First-principles data

* C40H34N4 (P-1, triclinic): r2SCAN+rVV10 energy above the ground-state hull 186 meV/atom, crystal binding energy relative to isolated atoms 5.20 eV/atom, density ρ 1.36 g/cc